compound	space group	case	method	calculated minimum vertical band gap [eV]
C10H14MgN4O8	P-1	+0.75% biaxial strain in the (001) plane	HSE06+D3	4.833